With r2SCAN, we obtain for Ti4RhPd3 in P4/mmm an ε′(633 nm) of -4.5 and an imaginary part of the dielectric constant at a wavelength of 633 nm of 16.
Calculations on RbTmS2(10-14) on Ba3V2O8(01-12) with r2SCAN+rVV10 with HSE06 band edges (remark: 4f levels left out) yield a band offset VBM(RbTmS2) − VBM(Ba3V2O8) of 2.97 eV and a band offset CBM(RbTmS2) − CBM(Ba3V2O8) of 0.81 eV.
With r2SCAN, we obtain for Be2F5Rb in C2 a minimum first-shell coordination distance d_min of F of 1.489 Å and a distance from fluorine to the furthest atom in its first coordination sphere of 1.577 Å.
With r2SCAN, we obtain for the (10-10) surface of LiSrP in P63/mmc (ending in Li (out of LiP) over P (out of LiP) and 2 Sr) a γ_surf of 0.69 J/m2.
With r2SCAN, we obtain for RhSbS in P213 (at 600 K) a phonon thermal conductivity of 9.3 W m⁻¹ K⁻¹, a phonon thermal conductivity of the isotopically pure crystal of 9.4 W m⁻¹ K⁻¹, a lattice thermal conductivity including grain-boundary scattering (100 nm grains) of 5.4 W m⁻¹ K⁻¹, a phononic thermal diffusivity of 4.3 mm²/s, a volumetric specific heat at constant volume of 2.17 MJ/(m³ K) and a heat-capacity-weighted anharmonic linewidth (% of frequency) of 0.77.
Calculations on Cu2Ga2ScZn2 in C2/m with r2SCAN yield a mean Bader atomic volume of scandium of 11.9 Å^3, a mean Bader atomic volume of copper of 13.4 Å^3, a mean Bader atomic volume of zinc of 14.3 Å^3 and a mean Bader atomic volume of gallium of 19.1 Å^3.
With r2SCAN, we obtain for AsO4Sb in P2_1/c a distance between the nearest arsenic and oxygen atoms of 1.65 Å and a distance between the nearest antimony and oxygen atoms of 2.06 Å.
Calculations on a nanosheet of S10Sn3V2 in C2/m (1L nanosheet) with PBEsol+DMFT yield a max. long-lived d moment (PM state) of 0.803 Bohr magnetons, a largest instantaneous d-electron local moment of 1.885 Bohr magnetons and a QP mass enhancement of 1.683.